Calculated properties

compound & symmetry & theory & result \\
\hline
UCoSrBaO6 & P21, #4 & r2SCAN+U & unit cell volume (Z = 2) 286.8 Å³; volume per atom 14.34 Å³ \\
Al5N2PSbAs & Cm, #8 & DFT-PBEsol & unit cell volume 328.3 Å³; number of formula units Z 2 \\